Computed values

Task: estimate the DFT (r2SCAN) result for AgIn2Al [R3m].
Answer: principal component of the electric field gradient at the silver site -5.46 ×10²¹ V/m², asymmetry parameter η of the Ag EFG tensor 0.00, principal component of the electric field gradient at the aluminum site -1.63 ×10²¹ V/m², asymmetry parameter η of the Al EFG tensor 0.00, magnitude of e²qQ/h at the Al site 5.78 MHz and maximum aluminum nuclear quadrupole resonance (NQR) frequency 1.73 MHz